First-principles data

According to PBE, BaCu3Ga4 (P4/mmm) has a cell volume V (8 atoms) of 155.0 Å³. At the r²SCAN level, Cu3GaO3 (P-1) shows a cell volume V of 164.6 Å³ and a number of formula units Z of 2. At the r²SCAN level, ordered AlAs0.5Sb0.5 (P-4m2) shows a cell volume V (4 atoms) of 104.3 Å³. According to PBEsol, rock salt CaS has a cell volume V (Z = 4) of 178.6 Å³. According to rev-vdW-DF2, Pb3Sn3S2Se4 (P-3m1) has a cell volume V of 339.4 Å³ and a number of atoms in the cell of 12. At the SevenNet-0 (machine-learned potential) level, TiWNiCu (Pm) (remark: doubtful: it relaxed to a cell whose proportions differ from the given one's by over 8%) shows a cell volume V (Z = 2) of 108.7 Å³. At the LDA level, ScGe2SbSe5 (P3m1) shows a cell volume V (Z = 1) of 207.0 Å³. At the PBEsol level, Hf6GaSi (P-6m2) shows a cell volume V (8 atoms) of 153.5 Å³ and a volume per atom of 19.19 Å³. According to PBE, GeBi2Se2Te2 (I-4m2) has a cell volume V (Z = 2) of 445.2 Å³. According to r²SCAN, YGa3N4 (Pmm2) has a cell volume V (8 atoms) of 102.8 Å³. According to PET-OMat-S (machine-learned potential), Sr2Ni3O5 (Cmmm) has a cell volume V of 268.9 Å³ and a number of atoms in the cell of 20. At the PET-MAD-S 1.6 (machine-learned potential) level, MgLa2Zn3Al4 (P-4m2) shows a cell volume V of 205.1 Å³ and a number of atoms in the cell of 10. According to r²SCAN, Y4CuAg2In (R-3m) has a cell volume V (hexagonal axes) of 571.2 Å³, a number of atoms in the cell of 24 and a volume per atom of 23.80 Å³. At the r²SCAN+U level, Mn15AlO24 (R-3) shows a cell volume V (hexagonal axes) of 1256 Å³, a number of atoms in the cell of 120 and a volume per atom of 10.47 Å³. According to PBEsol, ordered Cd0.6Hg0.4S (R3m) has a cell volume V (hexagonal axes) of 748.8 Å³ and a number of atoms in the cell of 30. According to r²SCAN+rVV10, Sr3TaF11 (Cmce) has a cell volume V (120 atoms) of 1672 Å³ and a volume per atom of 13.93 Å³. According to r²SCAN, Mn3Co4Pt (Amm2) has a cell volume V of 201.1 Å³ and a number of atoms in the cell of 16. According to PET-OMat-S (machine-learned potential), MgSc2Pd3 (P4/mmm) has a cell volume V (6 atoms) of 105.7 Å³. According to r²SCAN, TiNbCrMnNi (P4/nmm) has a cell volume V (Z = 4) of 271.2 Å³. According to r²SCAN+rVV10, CdSnO2 (P4mm) has a cell volume V (4 atoms) of 66.56 Å³ and a volume per atom of 16.64 Å³. According to PBEsol, Co2PdNi3As3 (Amm2) has a cell volume V (18 atoms) of 220.6 Å³ and a volume per atom of 12.26 Å³. At the PBE level, Ta2WMo2 (Cm) shows a cell volume V (Z = 2) of 167.4 Å³. At the PBE level, SnSi4 (R3m) shows a cell volume V (hexagonal axes) of 708.5 Å³ and a number of atoms in the cell of 30. At the r²SCAN level, Y2RhPtGa4 (Amm2) shows a cell volume V of 291.7 Å³, a number of atoms in the cell of 16 and a volume per atom of 18.23 Å³.